DFT results

WFe4Pd (F-43m, cubic) by r2SCAN with spin–orbit coupling => m_orb(W) for M ∥ a -0.044 μB, m_orb(Fe) for M ∥ a 0.059 μB, m_orb(Pd) for M ∥ a 0.002 μB
Tl3CrBr6 (P21/c, monoclinic) by HSE06 => magnitude of the largest Cr magnetic moment within atomic spheres 2.94 μB
Sc4GaS3 (I4/mmm) by r2SCAN => crystallographic density Dx 3.86 g/cm³, decomposition energy (negative if stable) 21 meV per atom, DOS(EF) 0.25 per eV per atom
Ca2Si (Fm-3m, cubic) by r2SCAN => hull distance 0.0 meV per atom, cohesive energy 3.49 eV/atom, crystallographic density Dx 1.96 g/cm³ [observed: Ca2Si (PbCl2 type, Pnma): density 2.17 g/cm³]
C14H10O8 (C2/c, monoclinic) by r2SCAN+rVV10 => mean Bader atomic volume of carbon 8.3 Å^3, mean Bader atomic volume of hydrogen 4.4 Å^3, mean Bader atomic volume of oxygen 16.7 Å^3
Sc3InGaN5 (Imm2, orthorhombic) by HSE06 => atomic volume 11 Å³ per atom
Hf4Co2Bi5 (P2/m, monoclinic) by r2SCAN+rVV10 => electron occupation of the 5d subshell per hafnium atom 3.0, occupied Hf 5d band center relative to the Fermi level -2.57 eV, electron occupation of the 3d subshell per cobalt atom 7.9, occupied Co 3d band center relative to the Fermi level -2.26 eV, electron occupation of the 6s subshell per bismuth atom 1.8, occupied Bi 6s band center relative to the Fermi level -10.92 eV
Ho2O2(SO4) (C2/c, monoclinic) by r2SCAN (remark: 4f levels left out) => hull distance 0.0 meV per atom, crystallographic density Dx 7.34 g/cm³